Simulation summary

| Crystal | Space group | Method | Result |
|---|---|---|---|
| potassium cadmium arsenide K3Cd4As4 | I4/mmm | r2SCAN meta-GGA | spin polarisation of the current, negative for the minority spin 0.0 %; lowest plasma frequency of any direction 0.56 eV; highest plasma frequency of any direction 1.92 eV; resistivity times mean free path 63.7 10⁻¹⁶ Ω m²; resistivity times mean free path, along the best axis 44.2 10⁻¹⁶ Ω m²; resistivity times mean free path, along the worst axis 544.7 10⁻¹⁶ Ω m² |
| BrNi2Po2 | R-3m | r2SCAN meta-GGA | spin polarisation of the current, negative for the minority spin 0.0 % |
| tantalum telluride Ta3Te2 | I4/mmm | r2SCAN+rVV10 | spin polarisation of the current, negative for the minority spin 0.0 %; root-mean-square Fermi velocity 5.98 10⁵ m/s; lowest plasma frequency of any direction 1.76 eV; resistivity times mean free path 17.0 10⁻¹⁶ Ω m²; resistivity times mean free path, along the best axis 12.3 10⁻¹⁶ Ω m²; resistivity times mean free path, along the worst axis 74.3 10⁻¹⁶ Ω m² |
| lutetium germanide LuGe | Cmcm | r2SCAN meta-GGA | spin polarisation of the current, negative for the minority spin 0.0 % |
| tantalum nickel phosphide TaNiP2 | Pnma | r2SCAN meta-GGA | spin polarisation of the current, negative for the minority spin 0.0 %; lowest plasma frequency of any direction 2.89 eV; highest plasma frequency of any direction 3.13 eV; resistivity times mean free path 19.8 10⁻¹⁶ Ω m²; resistivity times mean free path, along the best axis 17.6 10⁻¹⁶ Ω m²; resistivity times mean free path, along the worst axis 21.2 10⁻¹⁶ Ω m² |
| B8Nb5S2 | P-3m1 | r2SCAN+rVV10 | spin polarisation of the current, negative for the minority spin 0.0 %; root-mean-square Fermi velocity 5.57 10⁵ m/s; lowest plasma frequency of any direction 0.76 eV; resistivity times mean free path 18.0 10⁻¹⁶ Ω m²; resistivity times mean free path, along the best axis 12.3 10⁻¹⁶ Ω m²; resistivity times mean free path, along the worst axis 270.4 10⁻¹⁶ Ω m² |
| CsGa7 intermetallic | R-3m | r2SCAN meta-GGA | spin polarisation of the current, negative for the minority spin 0.0 %; lowest plasma frequency of any direction 0.96 eV; highest plasma frequency of any direction 3.04 eV; resistivity times mean free path 49.6 10⁻¹⁶ Ω m²; resistivity times mean free path, along the best axis 35.9 10⁻¹⁶ Ω m²; resistivity times mean free path, along the worst axis 213.2 10⁻¹⁶ Ω m² |
| Co2MnAl intermetallic | Fm-3m | r2SCAN meta-GGA | spin polarisation of the current, negative for the minority spin 50 % |
| Nb4PdSn2Si | I4/mcm | r2SCAN meta-GGA | spin polarisation of the current, negative for the minority spin 0.0 %; lowest plasma frequency of any direction 1.57 eV; highest plasma frequency of any direction 2.46 eV; resistivity times mean free path 33.8 10⁻¹⁶ Ω m²; resistivity times mean free path, along the best axis 22.8 10⁻¹⁶ Ω m²; resistivity times mean free path, along the worst axis 44.6 10⁻¹⁶ Ω m² |
| L21 InMnPd2 | - | r2SCAN meta-GGA | spin polarisation of the current, negative for the minority spin 21 %; lowest plasma frequency of any direction 7.35 eV; highest plasma frequency of any direction 7.35 eV; resistivity times mean free path 8.5 10⁻¹⁶ Ω m²; resistivity times mean free path, along the best axis 8.5 10⁻¹⁶ Ω m²; resistivity times mean free path, along the worst axis 8.5 10⁻¹⁶ Ω m² |
| yttrium ruthenium silicide YRuSi | P4/nmm | r2SCAN meta-GGA | spin polarisation of the current, negative for the minority spin 0.0 %; lowest plasma frequency of any direction 3.45 eV; highest plasma frequency of any direction 3.46 eV; resistivity times mean free path 16.4 10⁻¹⁶ Ω m²; resistivity times mean free path, along the best axis 16.1 10⁻¹⁶ Ω m²; resistivity times mean free path, along the worst axis 17.0 10⁻¹⁶ Ω m² |
| tetragonal C2Y | I4/mmm | r2SCAN+rVV10 | spin polarisation of the current, negative for the minority spin 0.0 %; root-mean-square Fermi velocity 10.04 10⁵ m/s; lowest plasma frequency of any direction 6.43 eV; resistivity times mean free path 10.9 10⁻¹⁶ Ω m²; resistivity times mean free path, along the best axis 8.9 10⁻¹⁶ Ω m²; resistivity times mean free path, along the worst axis 12.3 10⁻¹⁶ Ω m² |
| HfRhSn intermetallic | F-43m | r2SCAN meta-GGA | spin polarisation of the current, negative for the minority spin 0.0 % |
| ScIrSn | Pnma | r2SCAN meta-GGA | spin polarisation of the current, negative for the minority spin 0.0 %; lowest plasma frequency of any direction 0.89 eV; highest plasma frequency of any direction 0.98 eV; resistivity times mean free path 122.8 10⁻¹⁶ Ω m²; resistivity times mean free path, along the best axis 101.2 10⁻¹⁶ Ω m²; resistivity times mean free path, along the worst axis 178.6 10⁻¹⁶ Ω m² |
| BSe2Ta2 | R-3m | r2SCAN+rVV10 | spin polarisation of the current, negative for the minority spin 0.0 %; root-mean-square Fermi velocity 6.11 10⁵ m/s; lowest plasma frequency of any direction 1.63 eV; resistivity times mean free path 19.4 10⁻¹⁶ Ω m²; resistivity times mean free path, along the best axis 13.7 10⁻¹⁶ Ω m²; resistivity times mean free path, along the worst axis 108.4 10⁻¹⁶ Ω m² |